First-principles data

Y7V8AsO32 (space group I-4) was studied in r2SCAN, where its mass density equals 4.79 g/cm3, its ΔE vs. competing phases equals 59 meV per atom and its E_coh per atom equals 6.40 eV per atom.